At the r2SCAN meta-GGA level, Bi₂ScO₄Cl in P4/mmm, no. 123 (no spin) shows a calculated density of 7.40 g/cm3 and a cohesion energy of 4.79 eV/atom.

At the r2SCAN meta-GGA level, CsFeVSe4 in I-4 shows a calculated density of 4.33 g/cm3, an energy relative to the most stable decomposition products of 29 meV atom⁻¹ and a cohesion energy of 3.78 eV/atom.

At the r2SCAN meta-GGA level, ScPt2In in Fm-3m shows a calculated density of 13.01 g/cm3, a cohesion energy of 5.46 eV/atom and a N(E_F) of 0.43 per eV per atom.

According to r2SCAN meta-GGA, V₃MoIr₂B₄ in Pmm2, no. 25 has a calculated density of 10.88 g/cm3, an energy relative to the most stable decomposition products of 73 meV atom⁻¹, a cohesion energy of 6.52 eV/atom and a N(E_F) of 0.53 per eV per atom.

According to r²SCAN+rVV10, CsLiBe₂Cl₆ in P1, no. 1 has a calculated density of 2.64 g/cm3, an energy relative to the most stable decomposition products of 2 meV atom⁻¹ and a cohesion energy of 3.77 eV/atom.

According to r2SCAN meta-GGA, CdS₂O₇ in P2₁2₁2₁, no. 19 has a calculated density of 3.28 g/cm3, an energy relative to the most stable decomposition products of 16 meV atom⁻¹ and a cohesion energy of 4.09 eV/atom.

At the r2SCAN meta-GGA level, Ba₂ZnTeO₆ in Fm3̄m, no. 225 shows a calculated density of 6.92 g/cm3, an energy relative to the most stable decomposition products of -42 meV atom⁻¹ and a cohesion energy of 4.69 eV/atom.

According to r2SCAN meta-GGA, La₇CoN₂ in P3̄m1, no. 164 has a calculated density of 6.15 g/cm3, an energy relative to the most stable decomposition products of 36 meV atom⁻¹, a cohesion energy of 4.79 eV/atom and a N(E_F) of 0.54 per eV per atom.

According to r2SCAN meta-GGA, LiLaSiH in P4/nmm has a calculated density of 4.13 g/cm3, an energy relative to the most stable decomposition products of 131 meV atom⁻¹, a cohesion energy of 3.66 eV/atom and a N(E_F) of 0.42 per eV per atom.

At the r2SCAN meta-GGA level, CuGe₂P₃ in Imm2, no. 44 shows a calculated density of 4.36 g/cm3, an energy relative to the most stable decomposition products of -30 meV atom⁻¹, a cohesion energy of 3.77 eV/atom and a N(E_F) of 0.03 per eV per atom. Measurements on CuGe2P3 (phase not stated) find a density of 4.318 g/cm³.

At the r2SCAN meta-GGA level, ThRuP in Pnma shows a calculated density of 10.57 g/cm3, an energy relative to the most stable decomposition products of 129 meV atom⁻¹, a cohesion energy of 6.25 eV/atom and a N(E_F) of 0.67 per eV per atom.

At the r²SCAN+rVV10 level, LiAlC in F-43m shows a calculated density of 2.61 g/cm3 and a cohesion energy of 4.57 eV/atom.